Computed values

r2SCAN run on a-InGaZnO₄, interstitial carbon, site average, E_F − E_V = 0, C reference: graphite (remark: the same calculation in HSE06 failed its lab check; a learned potential made the glass; only 3 of 6 sites gave a value) finished: E_form for charge state -1 = 5.96 eV, E_form for charge state -3 = 11.51 eV
r²SCAN+rVV10 run on Ba3La2YTe6 [C2/m] finished: electronic DOS at the Fermi energy = 0.50 per eV per atom
r2SCAN run on LT-TiTbGe finished: net magnetic moment excluding 4f moments = 0.47 μB per formula unit, magnetisation excluding the 4f contribution = 0.087 T, degree of spin polarisation at the Fermi energy in per cent (4f moments omitted) = -31
r2SCAN run on trigonal NiCu₂O₂ [P-3m1, No. 164] (remark: doubtful) finished: lowest zone-center optical phonon frequency (negative if imaginary) = 35.60 cm⁻¹